Computed values

When Ga4In2NP4As (P1, triclinic) is calculated with DFT (PBEsol), the G_VRH is 45.24 GPa, the isotropic Young's modulus in the Voigt–Reuss–Hill (VRH) scheme is 115.0 GPa, the Γ-point frequency of the computational cell's topmost phonon branch is 536.7 cm⁻¹, the mixing energy relative to In6NP4As and Ga6NP4As in the R3 structure is -5.654 meV atom⁻¹, the Poisson's ratio (Voigt–Reuss–Hill average) is 0.271 and the Vickers hardness HV from an empirical formula is 6.832 GPa.

We ran r²SCAN+U on Zn2CoTa2O8 (C2/c) and found that its magnetic polarization J is 0.24 T.